Simulation summary

Task: estimate the PBEsol+D3 result for Cs2SrZnBi2 (P-4m2, no. 115).
Answer: formation energy from the elements -0.5 eV/atom

Task: estimate the DFT (r2SCAN) result for Cr2CoRu (Pmmm).
Answer: magnetic moment 0.8 Bohr magnetons per atom

Q: What does hybrid DFT (HSE06) give for Ca3(AsO4)2 (tricalcium arsenate) (R-3m, no. 166)?
A: The theoretical smallest direct gap is 6.14 eV and the theoretical band gap including spin-orbit coupling is 6.14 eV.

Task: estimate the r²SCAN+rVV10 with HSE06 band edges result for a monoclinic Ba3P14 (010)/cubic SrTiO3 (110) heterostructure.
Answer: valence band discontinuity ΔEv (positive if higher in Ba3P14) 1.81 eV and conduction band discontinuity ΔEc (positive if higher in Ba3P14) 0.914 eV